DFT results

hybrid HSE06, quasi-harmonic to first order, at constant pressure, with the electrons' part, if any gives GdAlO3 perovskite in Pnma a heat capacity at constant pressure at 300 K by HSE06 of 93.0 J/(mol K).